Ca4(CN2)N2 [No. 62], holes / HSE06 + SOC / Seebeck coefficient at 900 K and a carrier concentration of 1e+18 cm⁻³: 794 μV K⁻¹ / Seebeck coefficient at 900 K and a carrier concentration of 1e+19 cm⁻³: 595 μV K⁻¹ / Seebeck coefficient at 900 K and a carrier concentration of 1e+20 cm⁻³: 397 μV K⁻¹ / Seebeck coefficient at 900 K and a carrier concentration of 1e+21 cm⁻³: 199 μV K⁻¹
ordered Ba0.5Sr0.5Te [No. 166], electron carriers / HSE06 + SOC / Seebeck coefficient at 900 K and a carrier concentration of 1e+18 cm⁻³: -626 μV K⁻¹ / Seebeck coefficient at 900 K and a carrier concentration of 1e+19 cm⁻³: -428 μV K⁻¹ / Seebeck coefficient at 900 K and a carrier concentration of 1e+20 cm⁻³: -236 μV K⁻¹ / Seebeck coefficient at 900 K and a carrier concentration of 1e+21 cm⁻³: -84 μV K⁻¹
Ba3WO6 [No. 225], holes / HSE06 + SOC / Seebeck coefficient at 900 K and a carrier concentration of 1e+18 cm⁻³: 908 μV K⁻¹ / Seebeck coefficient at 900 K and a carrier concentration of 1e+19 cm⁻³: 710 μV K⁻¹ / Seebeck coefficient at 900 K and a carrier concentration of 1e+20 cm⁻³: 511 μV K⁻¹ / Seebeck coefficient at 900 K and a carrier concentration of 1e+21 cm⁻³: 312 μV K⁻¹
Zn2GaAsO6 [No. 15], electron carriers / HSE06 + SOC / Seebeck coefficient at 900 K and a carrier concentration of 1e+18 cm⁻³: -475 μV K⁻¹ / Seebeck coefficient at 900 K and a carrier concentration of 1e+19 cm⁻³: -280 μV K⁻¹ / Seebeck coefficient at 900 K and a carrier concentration of 1e+20 cm⁻³: -112 μV K⁻¹
tetragonal BaO2 [No. 139], electron carriers / HSE06 + SOC / Seebeck coefficient at 900 K and a carrier concentration of 1e+18 cm⁻³: -580 μV K⁻¹ / Seebeck coefficient at 900 K and a carrier concentration of 1e+19 cm⁻³: -382 μV K⁻¹ / Seebeck coefficient at 900 K and a carrier concentration of 1e+20 cm⁻³: -194 μV K⁻¹
Ga(SO4)F [C2/c], holes / HSE06 + SOC / Seebeck coefficient at 900 K and a carrier concentration of 1e+18 cm⁻³: 795 μV K⁻¹ / Seebeck coefficient at 900 K and a carrier concentration of 1e+19 cm⁻³: 597 μV K⁻¹ / Seebeck coefficient at 900 K and a carrier concentration of 1e+20 cm⁻³: 400 μV K⁻¹ / Seebeck coefficient at 900 K and a carrier concentration of 1e+21 cm⁻³: 212 μV K⁻¹
KMo3Se3 [No. 176], electron carriers / HSE06 + SOC / Seebeck coefficient at 900 K and a carrier concentration of 1e+18 cm⁻³: -4 μV K⁻¹ / Seebeck coefficient at 900 K and a carrier concentration of 1e+19 cm⁻³: -4 μV K⁻¹ / Seebeck coefficient at 900 K and a carrier concentration of 1e+20 cm⁻³: -2 μV K⁻¹ / Seebeck coefficient at 900 K and a carrier concentration of 1e+21 cm⁻³: -34 μV K⁻¹
Ag2MgGeO4 [No. 82], holes / HSE06 + SOC / Seebeck coefficient at 900 K and a carrier concentration of 1e+18 cm⁻³: 841 μV K⁻¹ / Seebeck coefficient at 900 K and a carrier concentration of 1e+19 cm⁻³: 643 μV K⁻¹ / Seebeck coefficient at 900 K and a carrier concentration of 1e+20 cm⁻³: 444 μV K⁻¹ / Seebeck coefficient at 900 K and a carrier concentration of 1e+21 cm⁻³: 245 μV K⁻¹
SrCa3Ti4O12 [Pm], holes / r2SCAN + SOC / Seebeck coefficient at 900 K and a carrier concentration of 1e+18 cm⁻³: 880 μV K⁻¹ / Seebeck coefficient at 900 K and a carrier concentration of 1e+19 cm⁻³: 682 μV K⁻¹ / Seebeck coefficient at 900 K and a carrier concentration of 1e+20 cm⁻³: 483 μV K⁻¹ / Seebeck coefficient at 900 K and a carrier concentration of 1e+21 cm⁻³: 287 μV K⁻¹
LiH2AsO4 [No. 33], electron carriers / HSE06 + SOC / Seebeck coefficient at 900 K and a carrier concentration of 1e+18 cm⁻³: -565 μV K⁻¹ / Seebeck coefficient at 900 K and a carrier concentration of 1e+19 cm⁻³: -368 μV K⁻¹ / Seebeck coefficient at 900 K and a carrier concentration of 1e+20 cm⁻³: -182 μV K⁻¹
MgZn2P2 [No. 164], holes / HSE06 + SOC / Seebeck coefficient at 900 K and a carrier concentration of 1e+18 cm⁻³: 672 μV K⁻¹ / Seebeck coefficient at 900 K and a carrier concentration of 1e+19 cm⁻³: 489 μV K⁻¹ / Seebeck coefficient at 900 K and a carrier concentration of 1e+20 cm⁻³: 293 μV K⁻¹ / Seebeck coefficient at 900 K and a carrier concentration of 1e+21 cm⁻³: 116 μV K⁻¹
rock-salt CdS [No. 225], electron carriers / r2SCAN + SOC (remark: The undoped crystal's own electrons and holes change the coefficient by 10 μV/K or more up to 10¹⁸ per cm³ at 600 K and up to 10¹⁹ at 900 K, and the second set's often at heavier doping and lower temperature too. Those values hang on the gap, and on giving electrons and holes the same relaxation time. r2SCAN usually makes a gap too narrow. HSE06 gives these bands a gap of 1.23 eV) / Seebeck coefficient at 900 K and a carrier concentration of 1e+18 cm⁻³: -165 μV K⁻¹ / Seebeck coefficient at 900 K and a carrier concentration of 1e+19 cm⁻³: -315 μV K⁻¹ / Seebeck coefficient at 900 K and a carrier concentration of 1e+20 cm⁻³: -168 μV K⁻¹
Ba2InO3Cl [P4/nmm], electrons / r2SCAN + SOC / Seebeck coefficient at 900 K and a carrier concentration of 1e+18 cm⁻³: -537 μV K⁻¹ / Seebeck coefficient at 900 K and a carrier concentration of 1e+19 cm⁻³: -342 μV K⁻¹ / Seebeck coefficient at 900 K and a carrier concentration of 1e+20 cm⁻³: -166 μV K⁻¹
ZnSnF4 [No. 2], electron carriers / r2SCAN + SOC / Seebeck coefficient at 900 K and a carrier concentration of 1e+18 cm⁻³: -597 μV K⁻¹ / Seebeck coefficient at 900 K and a carrier concentration of 1e+19 cm⁻³: -400 μV K⁻¹ / Seebeck coefficient at 900 K and a carrier concentration of 1e+20 cm⁻³: -211 μV K⁻¹ / Seebeck coefficient at 900 K and a carrier concentration of 1e+21 cm⁻³: -93 μV K⁻¹
Suzuki phase Li6MgBr8, holes / r2SCAN + SOC / Seebeck coefficient at 900 K and a carrier concentration of 1e+18 cm⁻³: 793 μV K⁻¹ / Seebeck coefficient at 900 K and a carrier concentration of 1e+19 cm⁻³: 594 μV K⁻¹ / Seebeck coefficient at 900 K and a carrier concentration of 1e+20 cm⁻³: 396 μV K⁻¹ / Seebeck coefficient at 900 K and a carrier concentration of 1e+21 cm⁻³: 204 μV K⁻¹
LiBNH5 [Pbca], holes / r2SCAN + SOC / Seebeck coefficient at 900 K and a carrier concentration of 1e+18 cm⁻³: 821 μV K⁻¹ / Seebeck coefficient at 900 K and a carrier concentration of 1e+19 cm⁻³: 622 μV K⁻¹ / Seebeck coefficient at 900 K and a carrier concentration of 1e+20 cm⁻³: 424 μV K⁻¹ / Seebeck coefficient at 900 K and a carrier concentration of 1e+21 cm⁻³: 228 μV K⁻¹